TaMo2O6 (P-421m, #113) by r²SCAN+U → unit cell volume (18 atoms) 213.3 Å³
CaNi2GeSi (I4mm) by r2SCAN → unit cell volume (10 atoms) 157.2 Å³
HfTi8PbSi2C6 (P3m1, #156) by r2SCAN → cell volume V (Z = 1) 231.5 Å³
NaPaO3 (R-3) by PBEsol → volume of the conventional unit cell (hexagonal axes) 470.7 Å³, number of atoms in the cell 30, volume per atom 15.69 Å³
TmZr5 (P-62m) by r2SCAN → unit cell volume 145.7 Å³, number of atoms in the cell 6, volume per atom 24.29 Å³
Bi2(CO3)F4 (Ama2) by rev-vdW-DF2 → unit cell volume 526.0 Å³, number of formula units Z 4
Sn2Zn2SeTe3 (R3m, #160) by r²SCAN+rVV10 → volume of the conventional unit cell (hexagonal axes) 685.0 Å³, number of formula units Z 3, volume per atom 28.54 Å³
ordered Sb2S0.5SeTe1.5 (Cm, #8) by PET-OMAD-S+D3(BJ) (machine-learned potential) → unit cell volume 534.9 Å³, number of atoms in the cell 20
Ga2Se (P-3m1) by r²SCAN+rVV10 → unit cell volume (12 atoms) 284.8 Å³
BAl4PSb4 (R3m, #160) by MACE-MPA-0 (machine-learned potential) → volume of the conventional unit cell (hexagonal axes, 30 atoms) 765.4 Å³, volume per atom 25.51 Å³
ErPdSn (P-62m, #189) by SevenNet-l3i5 (machine-learned potential) → unit cell volume (9 atoms) 194.5 Å³
TiPt2Se4Te2 (P-3m1, #164) by r²SCAN+D3(BJ) → unit-cell volume 206.5 Å³, number of formula units Z 1
MoNb4N5 (Immm, #71) by PBEsol → unit cell volume (20 atoms) 207.9 Å³, volume per atom 10.39 Å³
NbCo4Pt (F-43m, #216) by TM → cell volume 294.0 Å³, number of atoms in the cell 24, volume per atom 12.25 Å³
HfTa2CN2 (P3m1, #156) by optB88-vdW → unit-cell volume 66.84 Å³, number of formula units Z 1
HfAg (P4/nmm, #129) by PET-MAD (a learned potential that was trained on r²SCAN), at its own relaxed structure and not DFT's → cell volume (Z = 2) 77.20 Å³